Formula	Symmetry	Method	Result
BaMgAg<sub>2</sub>	R-3m, #166	DFT (r2SCAN)	nearest neighbours (Mg–Ag) 2.83 Å; nearest neighbours (Ba–Ag) 3.34 Å
RbPbTiCl<sub>6</sub>	P1, #1	r2SCAN+U+rVV10	nearest neighbours (Ti–Cl) 2.36 Å; nearest neighbours (Pb–Cl) 2.78 Å; nearest neighbours (Rb–Cl) 3.19 Å
C<sub>12</sub>H<sub>6</sub>O<sub>4</sub>·2H<sub>2</sub>O	P-1, #2	r2SCAN+rVV10	nearest neighbours (H–O) 0.97 Å; nearest neighbours (C–H) 1.08 Å; nearest neighbours (C–C) 1.21 Å; nearest neighbours (C–O) 1.24 Å
MgBeB14	Imma	DFT (r2SCAN)	nearest neighbours (B–B) 1.70 Å; nearest neighbours (Be–B) 1.99 Å; nearest neighbours (Mg–B) 2.35 Å
Sr<sub>2</sub>ZnFeO<sub>6</sub>	Fm-3m, #225	r2SCAN+U	nearest neighbours (Fe–O) 1.85 Å; nearest neighbours (Zn–O) 2.02 Å; nearest neighbours (Sr–O) 2.74 Å
Ca<sub>2</sub>Y<sub>2</sub>Zn<sub>3</sub>	R-3m, #166	DFT (r2SCAN)	nearest neighbours (Y–Zn) 3.00 Å; nearest neighbours (Ca–Zn) 3.16 Å
Na3Ba(O2)4	I4/mmm	DFT (r2SCAN)	nearest neighbours (O–O) 1.37 Å; nearest neighbours (Na–O) 2.35 Å; nearest neighbours (Ba–O) 2.74 Å
La<sub>4</sub>Ni<sub>3</sub>Pt	Pmm2, #25	DFT (r2SCAN)	nearest neighbours (Ni–Ni) 2.70 Å; nearest neighbours (Ni–Pt) 2.87 Å; nearest neighbours (La–Ni) 2.92 Å; nearest neighbours (La–Pt) 3.01 Å